Calculated properties

At the r²SCAN level, Na4Pa3NpN8 (R-3m, rhombohedral) shows a theoretical Eg (with SOC) of 0.73 eV.